r2SCAN+rVV10 run on Pd2Si3 (No. 194) finished: cell volume V (10 atoms) = 156.6 Å³
PET-OMat-S (machine-learned potential) run on Hf4AuCuAl6 (No. 12) finished: cell volume V (Z = 2) = 409.5 Å³
r2SCAN+rVV10 run on Sc5Te3 (No. 193) finished: cell volume V (Z = 2) = 359.4 Å³
PBE run on GaInO3 (R-3) finished: cell volume V (hexagonal axes, Z = 6) = 348.8 Å³
PET-OMAD-S (machine-learned potential) run on ZrTaZn (No. 74) finished: cell volume V = 216.2 Å³, number of formula units Z = 4
PBEsol run on Sr3MnFeO7 (No. 65) finished: cell volume V = 573.4 Å³, number of atoms in the cell = 48
r2SCAN run on La2PtCu (No. 26) finished: cell volume V = 201.0 Å³, number of formula units Z = 2
r2SCAN run on Co3Al2Si (No. 123) finished: cell volume V (Z = 1) = 66.18 Å³
PET-OMAD-S (machine-learned potential) run on NiAg8In5 (No. 38) finished: cell volume V (Z = 2) = 502.4 Å³
PET-MAD-S 1.6 (machine-learned potential) run on Mg6S4TeSe (No. 143) finished: cell volume V (12 atoms) = 298.6 Å³, volume per atom = 24.88 Å³
r2SCAN+rVV10 run on Y2FeCo (No. 160) finished: cell volume V (hexagonal axes, Z = 3) = 269.2 Å³
PBEsol run on GeSi7 (No. 25) finished: cell volume V = 162.9 Å³, number of formula units Z = 1
PBE run on TiWO5 (Pmn21) finished: cell volume V (Z = 2) = 189.5 Å³
PET-MAD-S 1.6 (machine-learned potential) run on SnSi4GeC4 (Cm) finished: cell volume V = 261.0 Å³, number of atoms in the cell = 20, volume per atom = 13.05 Å³
EAM (force field) run on TaMoCuAl5 (No. 123) finished: cell volume V = 128.7 Å³, number of atoms in the cell = 8
MS1 run on Sc4AlN5 (No. 87) finished: cell volume V (20 atoms) = 220.2 Å³, volume per atom = 11.01 Å³
r2SCAN run on CaZnTi2O6 (No. 137) finished: cell volume V (Z = 4) = 419.6 Å³
r2SCAN run on Ba3In2O5Se (No. 123) finished: cell volume V = 208.7 Å³, number of formula units Z = 1, volume per atom = 18.97 Å³
r2SCAN+D3(BJ) run on ZrTi2Sn2Se10 (No. 12) finished: cell volume V = 739.0 Å³, number of atoms in the cell = 30
r2SCAN run on SnSiO4 (No. 82) finished: cell volume V = 214.5 Å³, number of formula units Z = 2
HSE06 run on NaIn2I3 (Immm) finished: cell volume V (Z = 2) = 486.8 Å³
r2SCAN run on LaMg2Pt (No. 63) finished: cell volume V (16 atoms) = 375.4 Å³, volume per atom = 23.46 Å³
r2SCAN run on TaZrWSi6 (No. 42) finished: cell volume V = 531.2 Å³, number of atoms in the cell = 36, volume per atom = 14.76 Å³
PET-OMAD-S (machine-learned potential) run on Ga3Al2As4Sb (No. 8) finished: cell volume V (20 atoms) = 478.0 Å³